Computed values

Nb2Co2GeSi in Pmc21 / TM / calculated band gap: 0.0 eV
BiInAl2Se6 in C2/c / r2SCAN+rVV10 / calculated band gap: 1.3 eV
LiAgB2S4 in I-4 / r2SCAN+D3(BJ) / calculated band gap: 2.3 eV
Li4PtRhO6 in C2 / HSE06 / calculated band gap: 1.6 eV